First-principles data

1. ScHf8Mo4Sn3B20 (P-3m1), (0001) surface: r²SCAN ΔE_OH* (r2SCAN) -1.16 eV, ΔE_H₂O* (r2SCAN) -0.97 eV, E_ads(OH) − E_ads(H₂O) (r2SCAN) -0.19 eV